DFT results

Task: estimate the r2SCAN result for pyrite-type MgO₂ (remark: The zero-point shift is larger than 1.5 eV, far beyond any that we have tested, so it's doubtful).
Answer: Fröhlich-model mass m* of valence-band holes 4.6 m_e and me* (Fröhlich model) 3.3 m_e

Q: What does r2SCAN give for SnBaO₃ (space group C2/c)?
A: The electron DOS mass mde is 0.44 m_e, the Nc at room temperature is 7.3e+18 cm^-3, the spacing of the two lowest CBs is 1.86 eV, the hole mass is 12 m_e, the DOS effective mass m*_DOS (holes) is 13 m_e and the VB effective density of states at room temperature is 1.1e+21 cm^-3.

Q: What does r2SCAN give for CoMnCaSi₂ (space group I-4m2)?
A: The real part of the relative permittivity at 633 nm is 5.3 and the ε2 at 633 nm is 16.

Task: estimate the r2SCAN+rVV10 result for SbP₉ (space group P2₁/m).
Answer: crystallographic density Dx 2.89 g/cm^3, signed distance to the hull of all other phases (positive above) 15 meV/atom and cohesion energy 3.47 eV per atom

Q: What does PBEsol give for Pt₄MgCa₂Ge₃ (space group P-4m2) (biaxial ε∥ = -1%, (110) plane)?
A: The volume per atom is 18.7 Å^3/atom.

Q: What does HSE06 give for interstitial N in orthorhombic ZnSiN₂ (remark: further charges may be stable)?
A: The no-phonon line energy for electron trapping by the defect in charge state +1 is 2.79 eV, the Franck-Condon shift dFC for capture of an electron by a center of charge +1 is 0.89 eV, the peak photon energy emitted if electron capture by the +1 charge state is radiative is 1.89 eV and the 300 K emission peak width (FWHM) for capture of a CBM electron by the +1 charge state is 0.67 eV.

Task: estimate the r2SCAN result for BaAg2GaSn (space group P4/nmm).
Answer: barium electric field gradient (Vzz) 0.00 ×10²¹ V/m², gallium electric field gradient (Vzz) -2.28 ×10²¹ V/m², electric field gradient asymmetry η at the gallium nucleus 0.00, modulus of the gallium nuclear quadrupole coupling e²Qq/h 9.41 MHz, highest zero-field quadrupole resonance frequency of the Ga nuclei 4.71 MHz and tin electric field gradient (Vzz) -18.7 ×10²¹ V/m²

Task: estimate the r2SCAN+rVV10 result for Mn5Si3-type Ti₅Si₃(10-10) on top of cubic CdSe(110).
Answer: d_min (film–substrate) 2.53 Å and interfacial dipole energy -0.75 eV

Task: estimate the r2SCAN shifted to the HSE06 gap result for RuLiCs₂H₆ (space group P-3m1).
Answer: theoretical optical absorption onset relative to Eg 0.20 eV, photon energy hν at the 10 per micron onset of direct absorption 6.01 eV, optical absorption coefficient for vertical transitions at a wavelength of 589 nm 0.00 per μm and theoretical maximum power conversion efficiency of a 0.5 μm thick solar cell from direct absorption 3.4 %

Task: estimate the r2SCAN result for the (11-20) face of BiSnSc₄N₂ (space group P-6m2) (6.6 Å slab).
Answer: average nearest-neighbor distance 2.325 Å, distance between the top and bottom atomic planes of the slab 6.134 Å and shortest interatomic contact 2.064 Å

Task: estimate the r2SCAN result for Zn₂Pd₄La₃ (space group C2/m).
Answer: L* 76, a* 3, yellowness (b*) 9 and chroma in the CIE L*a*b* colour space 9

Task: estimate the r2SCAN+rVV10 result for La5GaSe8 (space group I-4).
Answer: cv at 298 K 0.243 J g⁻¹ K⁻¹

Q: What does r2SCAN+U+rVV10 give for PdFe₂RbCl₈ (space group C2/m)?
A: The minimum iron–chlorine bond distance d_min is 2.19 Å, the minimum palladium–chlorine bond distance d_min is 2.42 Å and the minimum rubidium–chlorine bond distance d_min is 3.26 Å.

Q: What does r2SCAN give for BiLi₅O₅ (space group C2/m)?
A: The energy above the convex hull is 0.0 meV/atom, the cohesion energy is 3.99 eV per atom, the crystallographic density Dx is 4.65 g/cm^3 and the DFT+SOC formation energy is -1.729 eV per atom.

Task: estimate the r2SCAN result for YPd4In2Al (space group R-3m).
Answer: average QTAIM charge of Y 1.74 e, average QTAIM charge of Pd -1.04 e, average QTAIM charge of In 0.38 e and average QTAIM charge of Al 1.63 e

Task: estimate the r2SCAN with HSE06 band edges result for Ga replacing Y in bixbyite Y₂O₃ (on the 8a site, fractional coordinates 0, 0, 0).
Answer: (+/0) level relative to the valence band maximum 0.91 eV, (+/0) level's depth below the conduction band minimum 4.74 eV, (0/2-) level relative to the valence band maximum 4.68 eV and (0/2-) level's depth below the conduction band minimum 0.97 eV